La12In20O47Se (space group P1, #1) by HSE06 hybrid DFT -> unit cell volume 1207 Å³, number of atoms in the cell 80
Zn4Cu3 (space group I4/mmm, #139) by DFT (PBEsol) -> unit cell volume 176.1 Å³, number of atoms in the cell 14, volume per atom 12.58 Å³